compound; symmetry; theory; result
GaLaSr; Pnma; r2SCAN meta-GGA; "modulus of rigidity (G) 16.0 GPa; elastic modulus (E) 41.0 GPa; Poisson coefficient 0.28; ρ 4.97 g cm⁻³; bulk modulus 28.0 GPa; elastic anisotropy (universal index) 1.7"
HfCu3O4; C2/m; r²SCAN+U; "modulus of rigidity (G) 31 GPa; elastic modulus (E) 83 GPa"
Al6Fe6Sc; Immm; r2SCAN meta-GGA; "modulus of rigidity (G) 89 GPa; elastic modulus (E) 217 GPa"
VIn3O6; R3; r²SCAN+U; "modulus of rigidity (G) 57 GPa; elastic modulus (E) 154 GPa"
Ti2IrPdCu2Ga2; P-4m2; r2SCAN meta-GGA; "modulus of rigidity (G) 31.7 GPa; elastic modulus (E) 89.7 GPa; Poisson coefficient 0.42; ρ 9.76 g cm⁻³; bulk modulus 176 GPa; elastic anisotropy (universal index) 16"
Au5V2Ti4C5; P6_3/mmc; r2SCAN meta-GGA; "modulus of rigidity (G) 77 GPa; elastic modulus (E) 205 GPa"
RhMg4Ca; Pmma; r2SCAN meta-GGA; "modulus of rigidity (G) 22.6 GPa; elastic modulus (E) 57.7 GPa; Poisson coefficient 0.28; ρ 2.89 g cm⁻³; bulk modulus 42.8 GPa; elastic anisotropy (universal index) 0.60"
Ir2CrMo; Pmm2; r2SCAN meta-GGA; "modulus of rigidity (G) 158 GPa; elastic modulus (E) 399 GPa; Poisson coefficient 0.26; ρ 15.6 g cm⁻³; bulk modulus 281 GPa; elastic anisotropy (universal index) 0.16"